r²SCAN gives CaPd2As2 (space group I4/mmm) a Pd 4d orbital occupancy per atom of 9.3, a normalized first moment of the occupied Pd 4d projected density of states about E$_F$ of -3.38 eV, an As 4s orbital occupancy per atom of 1.7, a normalized first moment of the occupied As 4s projected density of states about E$_F$ of -11.80 eV, an As 4p orbital occupancy per atom of 3.8 and a normalized first moment of the occupied As 4p projected density of states about E$_F$ of -4.15 eV.
r²SCAN+rVV10 predicts that As2Cs3K2Rb (space group P3m1) has an As 4s orbital occupancy per atom of 1.8, a centroid of the occupied As 4s PDOS (E$_{VBM}$ = 0) of -8.37 eV, an As 4p orbital occupancy per atom of 4.8 and a centroid of the occupied As 4p PDOS (E$_{VBM}$ = 0) of -0.38 eV.
r²SCAN predicts that hexagonal MnIrGe (space group P$\bar{6}$2m, no. 189) has a Mn 3d orbital occupancy per atom of 5.5, a normalized first moment of the occupied Mn 3d projected density of states about E$_F$ of -3.40 eV, an Ir 5d orbital occupancy per atom of 8.1, a normalized first moment of the occupied Ir 5d projected density of states about E$_F$ of -3.64 eV, a Ge 4s orbital occupancy per atom of 1.5 and a normalized first moment of the occupied Ge 4s projected density of states about E$_F$ of -9.87 eV.
r²SCAN+rVV10 gives AuTeCl8 (space group P-1) an Au 5d orbital occupancy per atom of 9.0, a centroid of the occupied Au 5d PDOS (E$_{VBM}$ = 0) of -3.84 eV, a Te 5s orbital occupancy per atom of 1.9, a centroid of the occupied Te 5s PDOS (E$_{VBM}$ = 0) of -10.88 eV, a Te 5p orbital occupancy per atom of 2.6 and a Cl 3p orbital occupancy per atom of 5.3.